Computed values

crystal  space group  case  theory  remark  result
Y2InAl  P4/mmm  -  DFT (r2SCAN)  -  Vzz at the Al nucleus -0.13 ×10²¹ V/m²; Al quadrupolar asymmetry parameter ηQ 0.00; Al quadrupolar coupling constant CQ (absolute value) 0.465 MHz; highest-frequency Al NQR line 0.140 MHz
Na2Mn2PaTe6  C2/m  -  r2SCAN+rVV10  -  total DOS at the Fermi energy calculated with SOC 0.18 per eV per atom
Ba3Sn2  P43212  -  DFT (r2SCAN)  -  one-dimensional r.m.s. amplitude of vibration of barium atoms at 298 K 0.130 Å; one-dimensional r.m.s. amplitude of vibration of tin atoms at 298 K 0.116 Å
Zr4Rh4Bi3Sb  P-43m  -  DFT (r2SCAN)  doubtful  static relative permittivity 23.5
Ca2La3Ir2  C2/m  -  SevenNet-0 (machine-learned potential)  -  enthalpy of formation -0.51 eV atom⁻¹
Zr5Rh2Al4  Pbam  -  DFT (r2SCAN)  -  lightness (L*) 80; a* (CIELAB colour) -1; CIELAB b* (+ yellow, − blue) 2; CIELAB chroma C* 2
Pt2NiGe  Fmmm  (010) surface, terminated by half a layer of Pt, with Ni beneath  DFT (r2SCAN)  -  surface energy 1.95 J/m2
MoRu  Pmmn  -  WC  doubtful: it includes the strain energy of another functional's geometry  enthalpy of formation 0.11 eV atom⁻¹
CaPdNiP2  I-4m2  +3.6% uniaxial strain along [001], other dimensions held  DFT (PBEsol)  -  lowest optical-branch frequency at the BZ center (negative for an imaginary mode) 87.77 cm⁻¹
Ca3MgSi2O8 (tricalcium magnesium disilicate)  C2/c  -  DFT (r2SCAN)  -  ⟨V_Bader⟩(Ca) 11.9 Å^3; ⟨V_Bader⟩(Mg) 4.5 Å^3; ⟨V_Bader⟩(Si) 2.7 Å^3; ⟨V_Bader⟩(O) 14.8 Å^3
Y2CuTiS5  Cmc21  -  DFT (r2SCAN)  -  effective hole mass parallel to a 1.2 mₑ; c-axis hole effective mass 9.3 mₑ
Ca2YPt4Ga3  P-4m2  -  DFT (r2SCAN)  -  DOS at the Fermi level 0.47 per eV per atom
hexagonal Hf(0001) on top of hexagonal Al4SiC4(10-10)  -  -  r2SCAN+rVV10  -  minimum distance across the interface d_min 2.15 Å; dipole-induced potential shift at the interface 0.72 eV
Hg2CaGe  Fm-3m  -  rev-vdW-DF2  doubtful: the cell is unstable against strain in DFT  elastic constant C11 46.55 GPa; elastic constant C12 52.14 GPa; elastic constant C44 17.53 GPa
BiCu3O6  Cmmm  -  DFT (r2SCAN)  -  cell volume per atom 11.2 Å^3/atom
V5Mo5Cr2  C2/m  -  DFT (r2SCAN)  -  average net Bader charge per V atom 0.57 e; average net Bader charge per Mo atom -0.53 e; average net Bader charge per Cr atom -0.08 e
C26H38Ge2N4  P-1  -  r2SCAN+rVV10  -  hole eff. mass (5° from a) 1.5 mₑ; hole effective mass mh* at 5° from [010] 2.9 mₑ
Ni4AuIn  F-43m  -  DFT (r2SCAN)  -  reflectivity for light of wavelength 450 nm 52 %; reflectivity for light of wavelength 550 nm 63 %; reflectivity for light of wavelength 633 nm 65 %; reflectivity for light of wavelength 650 nm 65 %
Ba(OH)I·4H2O  P-1  -  r2SCAN+rVV10  -  average on-site IFC (Ba) 106 N/m; average on-site IFC (O) 478 N/m; average on-site IFC (H) 246 N/m; average on-site IFC (I) 33 N/m
RbYbSe2  P63/mmc  on the lattice of KYbSe2  DFT (r2SCAN)  4f levels left out  polycrystalline shear modulus in the Voigt-Reuss-Hill approximation 29.68 GPa; E_VRH 75.04 GPa; elastic constant C11 88.03 GPa; elastic constant C12 34.38 GPa; elastic constant C13 35.41 GPa
Ni3Pd2Ga8  Cmmm  -  DFT (r2SCAN)  -  reflectivity for light of wavelength 450 nm 50 %; reflectivity for light of wavelength 550 nm 52 %; reflectivity for light of wavelength 633 nm 58 %; reflectivity for light of wavelength 650 nm 61 %
Ti3N  P6322  -  DFT (r2SCAN)  doubtful  intrinsic resistivity at 300 K 89.3 micro-ohm cm
olivine-type Mg2GeS4  -  -  r2SCAN with spin–orbit coupling  -  spin splitting ΔEVB 0.00 meV; spin-splitting parameter α of the valence band 0.00 eV Å; conduction band spin-splitting energy 0.00 meV; linear spin-splitting coefficient of the conduction band 0.00 eV Å
rhombohedral perovskite praseodymium orthoaluminate  -  -  HSE06+D3  -  elastic constant C33 449 GPa; elastic constant C44 139 GPa; elastic constant C66 115 GPa